DFT results

Formula	Symmetry	System	Method	Median free path (heat carriers) [nm]	Median speed (heat carriers) [km/s]	Median lifetime (heat carriers) [ps]
ordered InSe0.75S0.25	P63mc, #186	at 300 K	r²SCAN+rVV10	75	1.6	39